DFT results

Crystal  Symmetry  Functional  Result
Li2TiMoO4  #187  SevenNet-l3i5 (machine-learned potential)  unit cell volume 76.00 Å³; number of formula units Z 1
Mg3ZnTe4  #215  DFT-PBEsol  unit cell volume (8 atoms) 255.7 Å³
NaHg2GaS4  I-42m  BLYP  conventional cell volume (16 atoms) 433.5 Å³; volume per atom 27.10 Å³
Al5BO5  P3  DFT-r2SCAN  unit cell volume (11 atoms) 135.3 Å³